Formula & Symmetry & Theory & Result \\
\hline
YPd$_{6}$Au$_{2}$ & P4$_{2}$/mnm & r2SCAN & yttrium electric field gradient (V$_{zz}$) 1.28 ×10²¹ V/m²; (V$_{xx}$ − V$_{yy}$)/V$_{zz}$ at the Y site 0.15 \\
Cu$_{5}$ScS$_{4}$ & Immm & r2SCAN & scandium electric field gradient (V$_{zz}$) 0.58 ×10²¹ V/m²; (V$_{xx}$ − V$_{yy}$)/V$_{zz}$ at the Sc site 0.97; magnitude of C$_{Q}$(Sc) 3.08 MHz; maximum scandium nuclear quadrupole resonance (NQR) frequency 0.594 MHz \\
ordered BaIn$_{0.5}$Ga$_{0.5}$ & Amm2 & r2SCAN & indium electric field gradient (V$_{zz}$) -5.75 ×10²¹ V/m²; (V$_{xx}$ − V$_{yy}$)/V$_{zz}$ at the In site 0.09; magnitude of C$_{Q}$(In) 107 MHz; maximum indium nuclear quadrupole resonance (NQR) frequency 17.9 MHz; gallium electric field gradient (V$_{zz}$) -4.70 ×10²¹ V/m²; (V$_{xx}$ − V$_{yy}$)/V$_{zz}$ at the Ga site 0.01 \\
SrMg$_{2}$Cd$_{4}$ & I4/mmm & r2SCAN & strontium electric field gradient (V$_{zz}$) 0.20 ×10²¹ V/m²; (V$_{xx}$ − V$_{yy}$)/V$_{zz}$ at the Sr site 0.00; magnitude of C$_{Q}$(Sr) 1.47 MHz; maximum strontium nuclear quadrupole resonance (NQR) frequency 0.246 MHz; magnesium electric field gradient (V$_{zz}$) -0.33 ×10²¹ V/m²; (V$_{xx}$ − V$_{yy}$)/V$_{zz}$ at the Mg site 0.00 \\
HfFe$_{5}$P$_{3}$ & P2$_{1}$/m & r2SCAN & hafnium electric field gradient (V$_{zz}$) -5.41 ×10²¹ V/m²; (V$_{xx}$ − V$_{yy}$)/V$_{zz}$ at the Hf site 0.47; magnitude of C$_{Q}$(Hf) 441 MHz; maximum hafnium nuclear quadrupole resonance (NQR) frequency 92.3 MHz \\
SrRh$_{6}$SbAs$_{3}$ & P$\bar{6}$m2 & r2SCAN & strontium electric field gradient (V$_{zz}$) -2.32 ×10²¹ V/m²; (V$_{xx}$ − V$_{yy}$)/V$_{zz}$ at the Sr site 0.00; magnitude of C$_{Q}$(Sr) 17.1 MHz; maximum strontium nuclear quadrupole resonance (NQR) frequency 2.85 MHz; antimony electric field gradient (V$_{zz}$) -1.92 ×10²¹ V/m²; (V$_{xx}$ − V$_{yy}$)/V$_{zz}$ at the Sb site 0.00 \\
SbAs$_{3}$Te$_{6}$ & P2$_{1}$/m & r²SCAN+rVV10 & antimony electric field gradient (V$_{zz}$) 8.15 ×10²¹ V/m²; (V$_{xx}$ − V$_{yy}$)/V$_{zz}$ at the Sb site 0.86; magnitude of C$_{Q}$(Sb) 107 MHz; maximum antimony nuclear quadrupole resonance (NQR) frequency 28.9 MHz \\
FeRhIr$_{2}$ & I4/mmm & r2SCAN & iron electric field gradient (V$_{zz}$) -2.66 ×10²¹ V/m²; (V$_{xx}$ − V$_{yy}$)/V$_{zz}$ at the Fe site 0.00; rhodium electric field gradient (V$_{zz}$) -2.67 ×10²¹ V/m²; (V$_{xx}$ − V$_{yy}$)/V$_{zz}$ at the Rh site 0.00 \\
BaPt5Si2 & Immm & r2SCAN & barium electric field gradient (V$_{zz}$) -3.02 ×10²¹ V/m²; (V$_{xx}$ − V$_{yy}$)/V$_{zz}$ at the Ba site 0.22; magnitude of C$_{Q}$(Ba) 17.2 MHz; maximum barium nuclear quadrupole resonance (NQR) frequency 8.69 MHz; silicon electric field gradient (V$_{zz}$) 3.01 ×10²¹ V/m²; (V$_{xx}$ − V$_{yy}$)/V$_{zz}$ at the Si site 0.25 \\
Na$_{2}$AgSbCl$_{8}$ & P2/m & r²SCAN+rVV10 & sodium electric field gradient (V$_{zz}$) 0.93 ×10²¹ V/m²; (V$_{xx}$ − V$_{yy}$)/V$_{zz}$ at the Na site 0.10; magnitude of C$_{Q}$(Na) 2.35 MHz; maximum sodium nuclear quadrupole resonance (NQR) frequency 1.18 MHz; silver electric field gradient (V$_{zz}$) -16.6 ×10²¹ V/m²; (V$_{xx}$ − V$_{yy}$)/V$_{zz}$ at the Ag site 0.45 \\
Sc$_{2}$RhAu & P4/mmm & r2SCAN & scandium electric field gradient (V$_{zz}$) -0.82 ×10²¹ V/m²; (V$_{xx}$ − V$_{yy}$)/V$_{zz}$ at the Sc site 0.02; magnitude of C$_{Q}$(Sc) 4.37 MHz; maximum scandium nuclear quadrupole resonance (NQR) frequency 0.937 MHz; rhodium electric field gradient (V$_{zz}$) -1.69 ×10²¹ V/m²; (V$_{xx}$ − V$_{yy}$)/V$_{zz}$ at the Rh site 0.00 \\
Ti$_{2}$Nb$_{2}$Mo$_{3}$ & C2/m & r2SCAN & titanium electric field gradient (V$_{zz}$) -1.22 ×10²¹ V/m²; (V$_{xx}$ − V$_{yy}$)/V$_{zz}$ at the Ti site 0.17; magnitude of C$_{Q}$(Ti) 7.29 MHz; maximum titanium nuclear quadrupole resonance (NQR) frequency 1.56 MHz; niobium electric field gradient (V$_{zz}$) -1.50 ×10²¹ V/m²; (V$_{xx}$ − V$_{yy}$)/V$_{zz}$ at the Nb site 0.39 \\